Q: What does DFT-HSE06 give for Ba₂Sb₃AsP₂ [#1]?
A: The cell volume is 247.1 Å³, the number of formula units Z is 1 and the volume per atom is 30.89 Å³.